First-principles data

At the SevenNet-0 (machine-learned potential) level, L12 Pt3Ga (space group Pm-3m) shows a unit cell volume (4 atoms) of 61.45 Å³.
According to PBE, NiHfAs (space group Pnma) has a unit cell volume of 182.4 Å³ and a number of formula units Z of 4.
At the MACE-MPA-0+D3(BJ) (machine-learned potential) level, AlGaSb$_{2}$ (space group Pmn2$_{1}$) shows a unit cell volume of 230.4 Å³, a number of atoms in the cell of 8 and a volume per atom of 28.80 Å³.
At the SG4 level, MgZn5Se6 (space group P-62m) shows a unit cell volume (12 atoms) of 268.0 Å³.
At the Stillinger-Weber (force field) level, Zn$_{3}$Cd$_{3}$TeS$_{3}$Se$_{2}$ (space group Cm) shows a unit cell volume (Z = 2) of 592.8 Å³.
At the r2SCAN+U level, tetragonal V$_{2}$O$_{5}$P shows a unit cell volume of 361.3 Å³ and a number of atoms in the cell of 32.
At the r2SCAN level, BeHfB (space group P6$_{3}$/mmc) shows a unit cell volume of 67.32 Å³, a number of formula units Z of 2 and a volume per atom of 11.22 Å³.
According to SOGGA, In$_{3}$AgSb$_{2}$Se$_{2}$ (space group P$\bar{4}$m2) has a unit cell volume (Z = 1) of 244.2 Å³.